Simulation summary

Zn3MoN4 (Pmn21), holes; HSE06 with spin–orbit coupling; thermopower S with 1e+18 carriers/cm³ at 900 K 730 μV/K; thermopower S with 1e+19 carriers/cm³ at 900 K 533 μV/K; thermopower S with 1e+20 carriers/cm³ at 900 K 339 μV/K; thermopower S with 1e+21 carriers/cm³ at 900 K 171 μV/K
rhombohedral ordered CdSe0.2S0.8 (R3m), conduction-band electrons; r2SCAN with spin–orbit coupling; thermopower S with 1e+18 carriers/cm³ at 900 K -398 μV/K; thermopower S with 1e+19 carriers/cm³ at 900 K -211 μV/K; thermopower S with 1e+20 carriers/cm³ at 900 K -75 μV/K
cubic Sc2SrO4 (Fd-3m), conduction-band electrons; r2SCAN with spin–orbit coupling; thermopower S with 1e+18 carriers/cm³ at 900 K -690 μV/K; thermopower S with 1e+19 carriers/cm³ at 900 K -492 μV/K; thermopower S with 1e+20 carriers/cm³ at 900 K -297 μV/K; thermopower S with 1e+21 carriers/cm³ at 900 K -124 μV/K
monoclinic Ga2Sr3P4 (C2/c), mobile holes (h⁺); r2SCAN with spin–orbit coupling; thermopower S with 1e+18 carriers/cm³ at 900 K 572 μV/K; thermopower S with 1e+19 carriers/cm³ at 900 K 376 μV/K; thermopower S with 1e+20 carriers/cm³ at 900 K 195 μV/K; thermopower S with 1e+21 carriers/cm³ at 900 K 83 μV/K
half-Heusler CoTiSb (F-43m), mobile holes (h⁺); r2SCAN with spin–orbit coupling (remark: The undoped crystal's own electrons and holes change the coefficient by 10 μV/K or more up to 10¹⁸ per cm³ at 900 K, and the second set's often at heavier doping and lower temperature too. Those values hang on the gap, and on giving electrons and holes the same relaxation time. HSE06 gives these bands a gap of 1.40 eV); thermopower S with 1e+18 carriers/cm³ at 900 K 509 μV/K; thermopower S with 1e+19 carriers/cm³ at 900 K 678 μV/K; thermopower S with 1e+20 carriers/cm³ at 900 K 488 μV/K; thermopower S with 1e+21 carriers/cm³ at 900 K 294 μV/K
CaHfGe2O7 (C2), electrons; HSE06 with spin–orbit coupling; thermopower S with 1e+18 carriers/cm³ at 900 K -536 μV/K; thermopower S with 1e+19 carriers/cm³ at 900 K -339 μV/K; thermopower S with 1e+20 carriers/cm³ at 900 K -157 μV/K
triclinic C14H12CdN8S2 (P-1), mobile holes (h⁺); r2SCAN with spin–orbit coupling (remark: The holes are so heavy that they may hop rather than move in bands, which the calculation assumes); thermopower S with 1e+18 carriers/cm³ at 900 K 877 μV/K; thermopower S with 1e+19 carriers/cm³ at 900 K 678 μV/K; thermopower S with 1e+20 carriers/cm³ at 900 K 482 μV/K; thermopower S with 1e+21 carriers/cm³ at 900 K 298 μV/K
Cu2AlBSe4 (I-4), electrons; r2SCAN with spin–orbit coupling; thermopower S with 1e+18 carriers/cm³ at 900 K -634 μV/K; thermopower S with 1e+19 carriers/cm³ at 900 K -441 μV/K; thermopower S with 1e+20 carriers/cm³ at 900 K -274 μV/K; thermopower S with 1e+21 carriers/cm³ at 900 K -140 μV/K
orthorhombic LiAlSiO4·H2O (Pna21), conduction-band electrons; HSE06 with spin–orbit coupling; thermopower S with 1e+18 carriers/cm³ at 900 K -551 μV/K; thermopower S with 1e+19 carriers/cm³ at 900 K -354 μV/K; thermopower S with 1e+20 carriers/cm³ at 900 K -170 μV/K
hexagonal BiAgSeS (P63mc), conduction-band electrons; HSE06 with spin–orbit coupling; thermopower S with 1e+18 carriers/cm³ at 900 K -398 μV/K; thermopower S with 1e+19 carriers/cm³ at 900 K -317 μV/K; thermopower S with 1e+20 carriers/cm³ at 900 K -149 μV/K
orthorhombic BaSi2, mobile holes (h⁺); HSE06 with spin–orbit coupling; thermopower S with 1e+18 carriers/cm³ at 900 K 651 μV/K; thermopower S with 1e+19 carriers/cm³ at 900 K 465 μV/K; thermopower S with 1e+20 carriers/cm³ at 900 K 273 μV/K; thermopower S with 1e+21 carriers/cm³ at 900 K 106 μV/K
tetragonal Sr2Ba2As2O (I4/mmm), mobile holes (h⁺); r2SCAN with spin–orbit coupling (remark: The undoped crystal's own electrons and holes change the coefficient by 10 μV/K or more up to 10¹⁸ per cm³ at 900 K, and the second set's often at heavier doping and lower temperature too. Those values hang on the gap, and on giving electrons and holes the same relaxation time. r2SCAN usually makes a gap too narrow. HSE06 gives these bands a gap of 1.07 eV); thermopower S with 1e+18 carriers/cm³ at 900 K 447 μV/K; thermopower S with 1e+19 carriers/cm³ at 900 K 398 μV/K; thermopower S with 1e+20 carriers/cm³ at 900 K 224 μV/K; thermopower S with 1e+21 carriers/cm³ at 900 K 125 μV/K